ordered YMg$_{0.5}$Zn$_{1.5}$Pt$_2$ in P$\bar{4}$m2, #115 by r²SCAN → interband ε$_2$ at 3 eV 8.9, interband ε$_2$ at 5 eV 5.5
ordered Mg$_{0.5}$Hg$_{0.5}$O in R$\bar{3}$m, #166, at 8 GPa by GW (G0W0 from PBE) → computed bandgap energy 2.66 eV